## Ni2Al5 in C2/c
r2SCAN results
bulk modulus K: 120 GPa

## C4H14Cl2NO8Sm in P21
r²SCAN+rVV10 and r²SCAN results
electron Fröhlich coupling constant: 6.25
average energy of the polar longitudinal-optic modes: 45 meV

## Ru2TaIn in Fm-3m, temperature: 300
Boltzmann equation in PET-MAD, on a structure that the potential relaxed and DFT didn't results
remark: without scattering by electrons
bb component of the lattice thermal conductivity tensor at 300 K (BTE with MLIP force constants): 19.52 W m⁻¹ K⁻¹
c-axis κ_lat at 300 K from Boltzmann transport with a machine-learned force field: 19.52 W m⁻¹ K⁻¹

## WMoSi2 in Imm2
HISS results
computed E_gap: 0.0 eV

## MgInSc2Ni in Cmcm
PBEsol results
remark: doubtful: the cell and its end members may not have kept one structure
ΔH_mix relative to Mg2Sc2Ni (I4/mmm) and In2Sc2Ni (I4/mmm): -76.32 meV/atom

## Ga3Sc10Te3 in P-62m
r2SCAN results
shortest Sc–Ga distance: 2.79 Å
shortest Sc–Te distance: 2.83 Å
shortest Sc–Sc distance: 2.84 Å

## Cu2GaHf2 in P4/mbm
r2SCAN results
EFG tensor eigenvalue V_zz for Hf: -24.5 ×10²¹ V/m²
Hf-site field-gradient asymmetry parameter: 0.42
Hf quadrupolar coupling magnitude: 2000 MHz
highest-frequency Hf NQR line: 421 MHz
EFG tensor eigenvalue V_zz for Cu: -2.51 ×10²¹ V/m²
Cu-site field-gradient asymmetry parameter: 0.97

## LiRaLaTeO6 in F-43m
r2SCAN results
mean atomic volume: 13 Å³/atom